Within PBE0, MnGeF4 [C2/c] is found to have a magnetic moment of 0.83 μB/atom.
Sb8S3 [R-3m] was studied in r²SCAN+D4, where its magnetic moment equals 0.00 μB/atom.
Within r²SCAN, K2PdSi5S12 [P4/nbm] is found to have a magnetic moment of 0.00 μB/atom.
Within r²SCAN+rVV10, CdGaSbS [R3m] is found to have a magnetic moment of 0.00 μB/atom.